DFT results

Calculations on tetragonal V2MoNi (space group P4/mmm) with DFT (r2SCAN) yield a shear modulus of 88.1 GPa, a Young's modulus of 232 GPa, a Poisson ratio of 0.31, a density of 8.04 g/cm³, a hydrostatic bulk modulus of 207 GPa and a universal anisotropy index of 0.11.
With DFT (r2SCAN), we obtain for tetragonal ScSi2 (space group I4_1/amd) a field gradient Vzz (Sc) of -0.38 ×10²¹ V/m², a field gradient's asymmetry (Sc) of 0.37, a quadrupole coupling size (Sc) of 2.01 MHz and a highest NQR line (Sc) of 0.425 MHz.
Calculations on the V_O defect in anti-CdCl2-type Cs2O (space group R-3m) with r2SCAN+rVV10 with HSE06 band edges (remark: further charges may be stable) yield an emission width at 300 K (hole capture at charge +1) of 0.32 eV.
Calculations on MnAlCrO4 spinel (space group Imma) with r2SCAN+U yield an isochoric specific heat at 298 K of 0.625 J/(g K).
Calculations on monoclinic Ag2Cr2RhS6 (space group C2/m) with DFT (r2SCAN) yield a nearest neighbours (Cr–S) of 2.34 Å, a nearest neighbours (Rh–S) of 2.35 Å and a nearest neighbours (Ag–S) of 2.36 Å.
Calculations on Sc substituting for Ta in TaNi5 (space group Cmmm) (1 in 6) with hybrid DFT (HSE06) (remark: doubtful: it includes the strain energy of another functional's geometry) yield a substitution energy of -0.20 eV.
With DFT (r2SCAN), we obtain for NaCaAlF6 (space group P321) an electron mass (in the ab plane) of 0.58 m_e and an electron mass (along c) of 0.59 m_e.
With MACE-MPA-0 (machine-learned potential), we obtain for Y3NiLi2Al3 (space group P-62m) a shear modulus (Hill average) of 32.36 GPa, a Young's modulus (Hill average) of 80.32 GPa, an elastic constant C11 of 87.44 GPa, an elastic constant C12 of 27.06 GPa, an elastic constant C13 of 37.47 GPa and an elastic constant C33 of 87.53 GPa.